Computed values

Ru$_{3}$Ni$_{4}$Co in Cmm2 was studied in PBEsol (remark: another spin order may be lower), where its total magnetic moment equals 1.33 μB per formula unit.
Within r²SCAN, Hf5Ge2Sb2 in Cmce is found to have a total magnetic moment of 0.00 μB per formula unit.
Within r²SCAN, BiInSc$_{6}$ in P4/mmm is found to have a total magnetic moment of 5.41 μB per formula unit.
Within r²SCAN, Ga$_{2}$Nb in Pnma is found to have a total magnetic moment of 0.00 μB per formula unit.